DFT (r2SCAN) run on CoTi3S6 in P-31c finished: unit cell volume (20 atoms) = 343.2 Å³
DFT (r2SCAN) run on TiLi6I8 in #225 finished: unit cell volume (60 atoms) = 1741 Å³
DFT (r2SCAN) run on SnCaTeO6 in #149 finished: unit cell volume = 121.0 Å³, number of atoms in the cell = 9
r2SCAN+D3(BJ)-ATM run on InLi2LaO4 in #164 finished: unit cell volume (8 atoms) = 125.0 Å³
PET-OMat-S (machine-learned potential) run on Cu2AgPt in #25 finished: unit cell volume (4 atoms) = 58.02 Å³, volume per atom = 14.51 Å³
DFT (PBE) run on antifluorite Be2B in Fm-3m finished: unit cell volume = 96.12 Å³, number of atoms in the cell = 12
DFT (LDA) run on Ba2La2O2SeS2 in C2/m finished: unit cell volume = 448.9 Å³, number of formula units Z = 2
r2SCAN+U run on InCrO4 in Cmcm finished: unit cell volume (24 atoms) = 315.6 Å³, volume per atom = 13.15 Å³
MACE-MPA-0 (machine-learned potential) run on MgMnIn2F6 in #225 finished: unit cell volume = 609.5 Å³, number of formula units Z = 4
optB88-vdW run on PdBaO3 in #186 finished: unit cell volume = 151.0 Å³, number of atoms in the cell = 10
DFT (r2SCAN) run on Co3MnSi4 in #146 finished: unit cell volume (hexagonal axes) = 259.2 Å³, number of formula units Z = 3, volume per atom = 10.80 Å³
hybrid DFT (HSE06) run on HfGeTe in #129 finished: unit cell volume (Z = 2) = 127.4 Å³